Computed values

At the r2SCAN+rVV10 level, Rb$_{2}$FeSe$_{2}$ (Ibam) shows an effective mass of electrons of 6.70 mₑ.
At the r2SCAN+rVV10 level, TlCaBiI$_{6}$ (P312) shows an effective mass of electrons of 0.71 mₑ.
According to r²SCAN, CaGa$_{2}$Sb$_{2}$O$_{7}$ (R32) has an effective mass of electrons of 0.93 mₑ.
According to PBEsol, Sc$_{2}$Se$_{3}$ (R-3c) has an effective mass of electrons of 1.01 mₑ.
At the r2SCAN+rVV10 level, K$_{3}$TlCl$_{4}$ (I4/mmm) shows an effective mass of electrons of 0.63 mₑ.
According to r2SCAN+rVV10, CaSeO3 (P21/c) has an effective mass of electrons of 2.30 mₑ.
At the rev-vdW-DF2 level, HgCN$_{2}$ (P2$_{1}$/c) shows an effective mass of electrons of 1.25 mₑ.
According to PBEsol, ScNaSnS4 (Imma) (on the lattice of ScAgSnS4) has an effective mass of electrons of 0.21 mₑ.
According to r²SCAN, Os$_{2}$Si$_{3}$ (Pbcn) has an effective mass of electrons of 0.41 mₑ.
At the r²SCAN level, Ra2SrAl2As4 (C2/m) shows an effective mass of electrons of 0.33 mₑ.
At the r2SCAN+rVV10 level, Ag$_{3}$(PF$_{6}$)F$_{2}$ (C222) shows an effective mass of electrons of 0.79 mₑ.
According to HSE06+D3, C$_{16}$H$_{8}$N$_{2}$ (P-1) (P = 1 GPa) has an effective mass of electrons of 1.87 mₑ.
According to GLLB-SC, KAg$_{3}$ZrSe$_{2}$S$_{2}$ (Cmm2) (biaxially strained by +2% in the (001) plane) has an effective mass of electrons of 0.31 mₑ.
According to LDA+U, MnZnS$_{2}$ (P-4m2) has an effective mass of electrons of 0.23 mₑ.
According to r2SCAN+rVV10, Cs$_{2}$AgAlSb$_{2}$ (Ibam) has an effective mass of electrons of 0.25 mₑ.
According to r²SCAN, MgZn$_{4}$SSe$_{4}$ (I-4m2) has an effective mass of electrons of 0.16 mₑ.
At the r²SCAN level, La$_{2}$AgPtO$_{6}$ (C2/m) shows an effective mass of electrons of 8.80 mₑ.
According to PBEsol, SrMgO2 (P4/mmm) has an effective mass of electrons of 0.27 mₑ.
According to r²SCAN, NaRa$_{2}$AmO$_{6}$ (Fm-3m) has an effective mass of electrons of 27.00 mₑ.
According to r2SCAN+rVV10, CuIn$_{2}$AsTe$_{2}$ (I-4m2) has an effective mass of electrons of 0.03 mₑ.
At the r2SCAN+rVV10 level, Cs2AgCl3 (Pnma) shows an effective mass of electrons of 0.48 mₑ.
According to LDA, Ge$_{2}$H$_{6}$Zn (P2$_{1}$/c) has an effective mass of electrons of 0.40 mₑ.
According to r²SCAN, CsS$_{2}$O$_{4}$ (P2$_{1}$/c) has an effective mass of electrons of 17.00 mₑ.
According to r2SCAN+U+rVV10, C$_{4}$H$_{14}$N$_{2}$O$_{10}$S$_{2}$V (P-1) has an effective mass of electrons of 7.60 mₑ.